First-principles data

With r²SCAN+rVV10, we obtain for the cubic NaBr (100)/cubic CsPbF3 (100) interface a work per unit area to separate the interface into two free surfaces of 0.366 J/m², a shortest interatomic distance across the interface of 2.24 Å and an interfacial dipole of 1.79 eV.
With PET-OMat-S (machine-learned potential), we obtain for a neutral Sn vacancy (site 2 of 2) in SnSi3C2Ge2 [P3m1] (48-atom cell, from the pure elements) a formation enthalpy of 0.78 eV.
Calculations on Cu2Sb2Se3 [P21/m] with r²SCAN+rVV10 yield a net magnetic moment μ of 0.00 μB per atom.
With HSE06 + spin-orbit coupling, we obtain for n-type conduction in RuBi4I2 [I4/m] an absolute Seebeck coefficient S(T = 300 K) at doping level N = 1e+18 cm⁻³ of -492 uV/K, an absolute Seebeck coefficient S(T = 300 K) at doping level N = 1e+19 cm⁻³ of -302 uV/K, an absolute Seebeck coefficient S(T = 300 K) at doping level N = 1e+20 cm⁻³ of -154 uV/K and an absolute Seebeck coefficient S(T = 300 K) at doping level N = 1e+21 cm⁻³ of -36 uV/K.
Calculations on L12 Pt3Ag [Pm-3m] with SCAN (remark: doubtful) yield a Fermi velocity averaged over the Fermi surface of 4.369 10⁵ m/s.
Calculations on V2H [C222] with PET-OMAD-S (machine-learned potential) yield a lowest q = 0 optical phonon frequency ν_opt (minus sign if imaginary) of 102.8 cm^-1.
Calculations on the (001) surface of BaMnGe [P4/nmm] (outermost layer Ba, subsurface Ge) with r²SCAN yield a local magnetic moment of the topmost Mn atoms of 4.06 μ_B.
With r²SCAN+U+rVV10, we obtain for NiCo5O12 [P-1] a hole effective mass at 5° from the c* axis of 1.7 m_e, an effective hole mass 3° away from the [110] direction of 2.6 m_e and an effective hole mass 5° away from the [1−10] direction of 2.9 m_e.
Calculations on AgInNpS4 [Imma] with r²SCAN yield a distance to the convex hull of 37 meV/atom, an E_coh of 4.17 eV/atom, a ρ of 5.75 g cm⁻³ and a SOC-corrected formation energy of -1.095 eV/atom.
With r²SCAN, we obtain for Ba2SrCu2 [P4/mbm] a C_abs/V of a small sphere in water (400–700 nm) of 35 μm²/μm³ and a C_abs/V of a small sphere in water (700–1350 nm) of 6.9 μm²/μm³.
With r²SCAN, we obtain for beta-bismuth tetratitanate a 6s orbital population per Bi atom (occupied states) of 1.8, a mean energy of the filled bismuth 6s states measured from the valence band edge of -8.30 eV, a 6p orbital population per Bi atom (occupied states) of 1.3, a mean energy of the filled bismuth 6p states measured from the valence band edge of -3.46 eV, a 3d orbital population per Ti atom (occupied states) of 1.9 and a mean energy of the filled titanium 3d states measured from the valence band edge of -3.45 eV.
With r²SCAN, we obtain for NdRuSi [P4/nmm] an imaginary dielectric function ε_2 (interband only) at 3 eV of 10 and an imaginary dielectric function ε_2 (interband only) at 5 eV of 10.
With r²SCAN, we obtain for Sc3AuO [I4/mcm] a shear modulus of 72 GPa and a Young's modulus E of 180 GPa.
Calculations on AgGaP2O7 [P2_1/c] with r²SCAN yield an electric field gradient (EFG) V_zz at silver nuclei of 6.53 ×10²¹ V/m², a silver electric field gradient (EFG) asymmetry parameter of 0.78, an electric field gradient (EFG) V_zz at gallium nuclei of -2.30 ×10²¹ V/m², a gallium electric field gradient (EFG) asymmetry parameter of 0.76, a Ga quadrupolar coupling constant C_Q (absolute value) of 9.50 MHz and a highest Ga NQR frequency of 5.19 MHz.
Calculations on Rb2NaAlSb2 [Ibam] with r²SCAN+rVV10 yield a c-axis electron effective mass of 0.42 m_e, an electron effective mass along the b axis of 0.79 m_e and an effective mass of electrons along the crystallographic a axis of 0.83 m_e.
With r²SCAN, we obtain for Cu4SiP8 [I4_1/a] a heat of formation of -0.18 eV/atom.